First-principles data

## SnF2 (C2/m)
r2SCAN+rVV10 results
mean distance from the F site to its first shell of neighbours: 2.396 Å